## CdZnTe2 in Cm
r2SCAN + SOC results
undoped Seebeck coefficient with scattering by density of states (600 K): -998 μV/K
undoped Seebeck coefficient with scattering by density of states (900 K): -667 μV/K

## PtS8Ti3 in R-3m, no. 166
HSE06 + SOC results
undoped Seebeck coefficient with scattering by density of states (600 K): 299 μV/K
undoped Seebeck coefficient with scattering by density of states (900 K): 244 μV/K

## Bi2O2S in P-3m1, no. 164
r2SCAN + SOC results
undoped Seebeck coefficient with scattering by density of states (900 K): -687 μV/K

## ordered In1.5Al0.5F3 in Fmmm, no. 69
r2SCAN + SOC results
remark: The undoped crystal's own electrons and holes change the coefficient by 10 μV/K or more up to 10¹⁸ per cm³ at 900 K, and the second set's often at heavier doping and lower temperature too. Those values hang on the gap, and on giving electrons and holes the same relaxation time. r2SCAN usually makes a gap too narrow. HSE06 gives these bands a gap of 1.75 eV
undoped Seebeck coefficient with scattering by density of states (900 K): -188 μV/K